MgZr3Tc2 (Fd-3m) / r²SCAN / unit cell volume (96 atoms) 1820 Å³
α-Ti (P63/mmc) / RPBE / conventional cell volume (2 atoms) 35.68 Å³
ordered BeSe<sub>0.5</sub>S<sub>0.5</sub> (P-4m2) / SevenNet-0 (machine-learned potential) / cell volume V (4 atoms) 63.37 Å³
K<sub>4</sub>NiPtSe<sub>4</sub> (Cm) / SevenNet-l3i5 (machine-learned potential) / unit cell volume (Z = 2) 561.5 Å³ / volume per atom 28.07 Å³
ILa<sub>4</sub>Ru<sub>2</sub> (R-3m) / r²SCAN+rVV10 / conventional cell volume (hexagonal axes, Z = 3) 656.2 Å³
As<sub>4</sub>Be<sub>2</sub>PbSn (I-4) / r²SCAN / volume of the unit cell (Z = 2) 365.1 Å³
magnesium germanium nitride (P3m1) / r²SCAN / unit cell volume (4 atoms) 47.75 Å³ / volume per atom 11.94 Å³
rock salt titanium mononitride / DFT-LDA / conventional cell volume 72.61 Å³ / number of formula units Z 4
GePb<sub>3</sub>Sn<sub>2</sub> (P3m1) / MACE-MPA-0 (machine-learned potential) / unit-cell volume (12 atoms) 442.9 Å³
CsNaS (P-6m2) / AM05 / unit cell volume (3 atoms) 98.39 Å³
LiSTl (P4/nmm) / r²SCAN+rVV10 / conventional cell volume 128.3 Å³ / number of atoms in the cell 6 / volume per atom 21.38 Å³
Au<sub>2</sub>CuSn (P4/mmm) / r²SCAN / unit-cell volume 69.77 Å³ / number of formula units Z 1
NaCl-type tin antimonide / r²SCAN+rVV10 / unit cell volume 227.4 Å³ / number of formula units Z 4
bcc aluminum / rSCAN / unit cell volume (2 atoms) 32.45 Å³
H<sub>3</sub>O<sub>3</sub>Pb (P1) / r²SCAN / unit cell volume (14 atoms) 144.1 Å³ / volume per atom 10.29 Å³
lead orthogermanate (Pnma) / SevenNet-0 (machine-learned potential) / cell volume 480.2 Å³ / number of atoms in the cell 28
CaPPd (Pmc2<sub>1</sub>) / MACE-MPA-0 (machine-learned potential) / cell volume 240.6 Å³ / number of atoms in the cell 12 / volume per atom 20.05 Å³
chalcopyrite AIS (I-42d) / GGA-PBEsol / cell volume V 381.6 Å³ / number of formula units Z 4
Co<sub>2</sub>LaLu<sub>3</sub>Sn<sub>5</sub> (Cm) / r²SCAN / conventional cell volume (Z = 2) 506.9 Å³ / volume per atom 23.04 Å³
Ti2TaGe6 (C222) / HSE03 / unit cell volume (18 atoms) 283.4 Å³
Nb2FeAl3 (R-3m) / r²SCAN / unit cell volume (hexagonal axes, Z = 3) 272.3 Å³
La<sub>3</sub>NaS<sub>3</sub>Si (I4<sub>1</sub>32) / r²SCAN / volume of the unit cell 1738 Å³ / number of atoms in the cell 64 / volume per atom 27.15 Å³
Ge6SnC (Cm) / SevenNet-l3i5 (machine-learned potential) / unit-cell volume (Z = 6) 1042 Å³ / volume per atom 21.71 Å³
Ga<sub>4</sub>GeW<sub>2</sub> (P4/mbm) / r²SCAN+rVV10 / volume of the unit cell (14 atoms) 222.0 Å³
Ti2Au3 (P4/nmm) / MACE-MPA-0 (machine-learned potential) / unit cell volume 171.4 Å³ / number of formula units Z 2 / volume per atom 17.14 Å³
ordered Ge<sub>0.75</sub>Si<sub>0.25</sub> (P-4m2) / optPBE-vdW / volume of the conventional unit cell (4 atoms) 92.21 Å³
CrMoN<sub>5</sub>Sc<sub>2</sub> (P2/m) / r²SCAN / conventional cell volume 745.2 Å³ / number of formula units Z 8
Ca2Pd3Si5 (Ibam) / r²SCAN / volume of the conventional unit cell 688.4 Å³ / number of formula units Z 4 / volume per atom 17.21 Å³
MoO<sub>5</sub>Zn<sub>2</sub> (C2) / HSE / unit cell volume (16 atoms) 196.6 Å³
BaOZn (Cmcm) / r²SCAN / cell volume 2975 Å³ / number of formula units Z 52
AgIn<sub>2</sub>SbTe<sub>2</sub> (Cmc2<sub>1</sub>) / GGA-PBEsol / conventional cell volume 813.4 Å³ / number of formula units Z 4
SiGeF8 (C2/m) / PBE+D3(BJ) (remark: doubtful) / conventional cell volume 245.9 Å³ / number of atoms in the cell 20